{"formula": "orthorhombic Ir5Rh3", "sg": "Cmmm, #65", "case": "neutral Ir vacancy defect (site 3 of 3), 32-atom cell", "xc": "hybrid DFT (HSE06)", "DOS near EF (about ±0.4 eV) [states/eV per atom]": 0.801}
{"formula": "rhombohedral Au2InSb(11-20)", "sg": "R-3m, #166", "case": "8.3 Å film", "xc": "DFT (r2SCAN)", "average nearest-neighbor distance [Å]": 2.765, "distance between the top and bottom atomic planes of the slab [Å]": 6.188, "shortest interatomic distance [Å]": 2.715}
{"formula": "Sc2Mg2Co", "sg": "I4/mmm", "xc": "r2SCAN+rVV10", "modulus of elasticity in shear [GPa]": 43, "modulus of elasticity [GPa]": 105}
{"formula": "tetragonal CsF4TlZn", "sg": "I4mm, #107", "xc": "hybrid DFT (HSE06)", "lowest q = 0 optical phonon frequency ν_opt (minus sign if imaginary) [cm^-1]": 28.25}
{"formula": "tetragonal AsBa5Si2", "sg": "I4/mcm, #140", "xc": "DFT (r2SCAN)", "bulk modulus [GPa]": 29}
{"formula": "hexagonal Al2FeSc6", "sg": "P-62m, #189", "xc": "DFT (r2SCAN)", "magnetization [T]": 0.048, "P(EF) [%]": 27}
{"formula": "trigonal yttrium titanium tantalate (YTiTaO6)", "sg": "P312, #149", "case": "(2-1-12) facet", "xc": "DFT (r2SCAN)", "surface energy σ [J m-2]": 1.10}
{"formula": "orthorhombic Ga4PtRhSc2", "sg": "Amm2, #38", "xc": "DFT (r2SCAN)", "ε2 at 3 eV excluding the intraband (Drude) term": 12, "ε2 at 5 eV excluding the intraband (Drude) term": 9.0}
{"formula": "tetragonal Au4GeSb3Sr2", "sg": "P-4m2, #115", "xc": "r2SCAN+rVV10", "plasma frequency [eV]": 3.28, "r.m.s. Fermi speed [×10⁵ m/s]": 5.44, "ρλ [×10⁻¹⁶ Ω m²]": 28.0, "smallest intraband plasma frequency [eV]": 3.16, "maximum plasma frequency [eV]": 3.34, "product of bulk resistivity and mean free path (ρ0λ) along the optimal axis [×10⁻¹⁶ Ω m²]": 26.4}
{"formula": "orthorhombic PSc2Se", "sg": "Pmmn, #59", "xc": "TPSS", "remark": "doubtful: it includes the strain energy of another functional's geometry", "heat of formation [eV/atom]": -1.73}
{"formula": "hexagonal lanthana", "sg": "P-3m1, #164", "case": "pair made of a Ge-on-La substitution and a Ge-on-La substitution", "xc": "PBE0", "association energy ((Ge_{La}-Ge_{La})^{••} from Ge_{La}^{•} + Ge_{La}^{•}, positive means attraction) [eV]": -0.14, "association energy ((Ge_{La}-Ge_{La})^{×} from Ge_{La}′ + Ge_{La}^{•}, positive means attraction) [eV]": 0.71, "association energy ((Ge_{La}-Ge_{La})′′ from Ge_{La}′ + Ge_{La}′, positive means attraction) [eV]": 0.36}
{"formula": "monoclinic PPd4", "sg": "Pm, #6", "xc": "PBEsol+DMFT at 600 K with a fixed double counting, paramagnetic", "paramagnetic DMFT band gap [eV]": 0.0, "ratio of the DMFT effective mass to the band mass": 1.05, "Sommerfeld parameter γ per f.u. in dynamical mean-field theory (DMFT) [mJ/(mol K²)]": 4.0, "maximum root-mean-square z component of the instantaneous local moment in DMFT [Bohr magnetons]": 0.74, "largest long-time local moment (z component, paramagnetic DMFT) [Bohr magnetons]": 0.01}
{"formula": "hexagonal AgAuRb2Te2", "sg": "P-6m2, #187", "xc": "hybrid DFT (HSE06)", "bulk modulus [GPa]": 26}
{"formula": "monoclinic BaBi2Ni2", "sg": "C2/m, #12", "xc": "DFT (r2SCAN)", "Bi 6p orbital occupancy per atom": 3.9, "Bi 6p-band center vs. EF (occupied states) [eV]": -3.09}
{"formula": "triclinic C16H13ClO2", "sg": "P1, #1", "xc": "r2SCAN+rVV10", "C 2p orbital occupancy per atom": 2.8, "occupied C 2p band centre relative to the VBM [eV]": -4.42, "H 1s orbital occupancy per atom": 0.7, "occupied H 1s band centre relative to the VBM [eV]": -5.46, "O 2p orbital occupancy per atom": 4.7, "occupied O 2p band centre relative to the VBM [eV]": -3.25}
{"formula": "monoclinic AlB2LiO5", "sg": "C2/c, #15", "xc": "DFT (r2SCAN)", "electron density-of-states effective mass [mₑ]": 0.59, "effective DOS Nc (T = 300 K) [cm⁻³]": 1.1e+19, "energy separation to the next conduction band [eV]": 1.68, "hole effective mass [mₑ]": 6.5, "hole DOS mass mdh [mₑ]": 10, "effective density of states for holes at T = 300 K [cm⁻³]": 7.9e+20}
{"formula": "monoclinic Br4INa", "sg": "C2/c, #15", "xc": "r2SCAN+rVV10", "mean atoms-in-molecules (AIM) basin volume for Na [Å^3]": 9.6, "mean atoms-in-molecules (AIM) basin volume for I [Å^3]": 29.6, "mean atoms-in-molecules (AIM) basin volume for Br [Å^3]": 40.4}
{"formula": "monoclinic C2EuO6Tl", "sg": "C2/c, #15", "xc": "DFT (r2SCAN)", "heat of formation [eV/atom]": -1.91}
{"formula": "I4_1/amd Sn(101)/P6_3/mmc Cd(0001)", "xc": "r2SCAN+rVV10", "ideal work of separation [J m-2]": 0.853, "shortest nearest-neighbour distance across the interface [Å]": 3.00, "work function difference (Sn minus Cd) [eV]": 0.297}
{"formula": "amorphous Si0.3333O0.6667", "case": "Te-on-Si substitution, mean over sites", "xc": "hybrid DFT (HSE06)", "remark": "this method missed its lab check; a learned potential made the glass; HSE06 spreads holes too much in silica; often inside a band", "vertical trap level above the valence band edge for q = 0 → -1 [eV]": 7.44, "vertical transition level (0 → -1), depth below the conduction band minimum [eV]": 0.05}
{"formula": "orthorhombic Ag9Au4La11", "sg": "Cmmm, #65", "xc": "DFT (r2SCAN)", "N(EF) [per eV per atom]": 0.78}
{"formula": "tetragonal Mn4TiV5", "sg": "P4/mmm, #123", "xc": "DFT (r2SCAN)", "N(EF) [per eV per atom]": 0.63}
{"formula": "N in place of Si at the interface of NiSi2(110) on Si(110)", "case": "1.59×10¹⁴ per cm²", "xc": "DFT (r2SCAN)", "remark": "another sort of site lies lower; a lone dopant may differ; an idealized interface; this method failed its lab check", "energy difference ΔE for Si-site substitution in bulk-like Si, measured from the main interface site [eV]": 1.17, "ΔE (main interface site → interstitial site in Si interior) [eV]": 1.27, "relative energy when substituting for Si in the 5th Si atomic layer (main interface site = 0) [eV]": 1.14, "energy change on moving the impurity from the main interface site to a substitutional site in the third atomic layer of Si [eV]": 1.01, "dopant energy on the Si lattice site in the second Si atomic layer from the interface, relative to the primary interface site [eV]": 0.25, "relative energy E_rel on a lattice site in the 1st atomic plane of Si (main interface site taken as zero) [eV]": 0.00}
{"formula": "orthorhombic K3Na2P3Sn", "sg": "Cmce, #64", "case": "K on the Na site, site 8d at 0.24 0 0, in the growth that favours it most", "xc": "r2SCAN+rVV10 with HSE06 band edges", "formation energy (charge +1, Fermi level at VBM) [eV]": 0.36, "formation energy (charge 0, Fermi level at VBM) [eV]": 0.56}